formula  space group  functional  result
Nb8C3N2  C2/m  DFT-r2SCAN  volume of the unit cell 338.3 Å³; number of atoms in the cell 26
CaPdAlSi2  I-4m2  DFT-r2SCAN  unit-cell volume 175.2 Å³; number of formula units Z 2
Nb2C3  I-43d  DFT-r2SCAN  unit cell volume 410.8 Å³; number of formula units Z 8; volume per atom 10.27 Å³
trirutile CoTa2O6  -  r2SCANh  unit cell volume 204.7 Å³; number of formula units Z 2